Calculated properties

Formula; Space group; Case; Theory; Remark; Result
In3Rh2Hf3; P-62m; -; DFT (r2SCAN); -; "temperature coefficient of resistance (TCR) at room temperature 0.35 % per K; ρ(77 K) 5.3 μΩ-cm; 8 nm wire resistivity at room temperature along the best of three axes 20 μΩ-cm; current-weighted average electron MFP ⟨ℓ⟩ at room temperature 7.6 nm; Drude relaxation time at room temperature 13 fs; electronic thermal conductivity κ_e at room temperature estimated using the Wiedemann-Franz law 26 W/m·K"
BeZnSeTe; R3m; -; PET-MAD-S 1.6 (machine-learned potential); without LO-TO splitting; highest optical phonon frequency at Γ 503 cm^-1
MnBa3Sb2O6; P-3m1; under 6 GPa pressure; PBEsol+DMFT; -; "largest local d moment surviving at long times in the paramagnet 4.710 Bohr magnetons; maximum instantaneous local moment of a d shell 4.742 Bohr magnetons"
MoTa; Fd-3m; -; PBEsol+DMFT; -; computed energy band gap 0.00 eV